Q: What does PBEsol give for rhombohedral intermetallic Ca2Rh3Al (R-3m)?
A: The unit cell volume (hexagonal axes) is 313.3 Å³, the number of atoms in the cell is 18 and the volume per atom is 17.40 Å³.

Q: What does HSE12s give for Fe7Al2 (P-3m1)?
A: The unit cell volume (Z = 1) is 122.4 Å³ and the volume per atom is 13.60 Å³.

Q: What does r2SCAN give for tetragonal LaPt2Si2 (lanthanum platinum silicide) (P4/nmm)?
A: The unit cell volume is 182.8 Å³ and the number of formula units Z is 2.

Task: estimate the PBE result for orthorhombic strontium dihydroxide (Pnma).
Answer: volume of the unit cell 242.8 Å³ and number of formula units Z 4

Task: estimate the MACE-MPA-0+D3(BJ) (machine-learned potential) result for tetragonal Ba4Bi2S (barium bismuth sulfide) (I4/mmm).
Answer: volume of the conventional unit cell (14 atoms) 616.3 Å³

Q: What does r2SCAN give for KRh6Ge4 (P-6m2)?
A: The cell volume V is 172.4 Å³, the number of atoms in the cell is 11 and the volume per atom is 15.67 Å³.

Q: What does r2SCAN+U give for MgNi10V2O16 (R-3m)?
A: The unit-cell volume (hexagonal axes) is 851.7 Å³ and the number of formula units Z is 3.

Task: estimate the PBEsol result for trigonal In2GaAs3 (indium gallium arsenide) (P3m1).
Answer: unit-cell volume (Z = 1) 158.4 Å³

Task: estimate the PET-MAD-S 1.6 (machine-learned potential) result for trigonal Zr2MoCN2 (P3m1).
Answer: unit-cell volume 70.13 Å³, number of formula units Z 1 and volume per atom 11.69 Å³

Task: estimate the MACE-MPA-0 (machine-learned potential) result for rhombohedral HfZr2Nb2O10 (hafnium zirconium niobium oxide) (R-3m).
Answer: unit-cell volume (hexagonal axes, Z = 3) 494.0 Å³ and volume per atom 10.98 Å³

Task: estimate the MACE-MPA-0+D3(BJ) (machine-learned potential) result for monoclinic lanthanum orthotantalate (C2/m).
Answer: unit cell volume (Z = 4) 401.2 Å³

Task: estimate the r2SCAN result for tetragonal YGeS (P4/nmm).
Answer: volume of the unit cell 125.6 Å³, number of formula units Z 2 and volume per atom 20.93 Å³

Task: estimate the r2SCAN result for Ba13W10O39 (R-3m).
Answer: cell volume V (hexagonal axes, 186 atoms) 2580 Å³

Task: estimate the r2SCAN result for γ-trisilicon tetranitride (Fd-3m).
Answer: unit cell volume (Z = 8) 462.1 Å³ and volume per atom 8.252 Å³

Q: What does MACE-MPA-0 (machine-learned potential) give for Ta2CrMo (P4/mmm)?
A: The volume of the conventional unit cell (Z = 1) is 64.32 Å³.

Task: estimate the PBEsol result for tetragonal intermetallic Ga2Pt (P4/mmm).
Answer: volume of the conventional unit cell (Z = 1) 53.04 Å³

Task: estimate the PBEsol result for monoclinic ordered Ge2AsBr0.5I0.5 (Cm).
Answer: volume of the unit cell (16 atoms) 380.2 Å³ and volume per atom 23.76 Å³

Q: What does r2SCAN give for orthorhombic intermetallic TiRhPdAg (Pmmm)?
A: The unit cell volume (4 atoms) is 60.02 Å³.

Q: What does PET-MAD-S 1.6 (machine-learned potential) give for trigonal YAl3B2N6 (P3m1) (remark: doubtful: it relaxed to a cell whose proportions differ from the given one's by over 8%)?
A: The conventional cell volume is 131.7 Å³, the number of atoms in the cell is 12 and the volume per atom is 10.97 Å³.

Task: estimate the SevenNet-l3i5 (machine-learned potential) result for Ba2SrO3 (P-3m1).
Answer: volume of the conventional unit cell (6 atoms) 123.3 Å³

Task: estimate the r2SCAN result for MgSiO3 post-perovskite (Cmcm).
Answer: cell volume 162.1 Å³ and number of formula units Z 4

Task: estimate the HSE06 result for Cs2NaCrF6 (Fm-3m).
Answer: volume of the conventional unit cell 672.3 Å³, number of formula units Z 4 and volume per atom 16.81 Å³

Q: What does SevenNet-0 (machine-learned potential) give for orthorhombic intermetallic Sr2Au2Al (Fdd2)?
A: The unit cell volume (40 atoms) is 1081 Å³.

Q: What does r2SCAN give for orthorhombic ZrWO4 (zirconium tungsten oxide) (Cmmm)?
A: The unit-cell volume (Z = 2) is 145.3 Å³.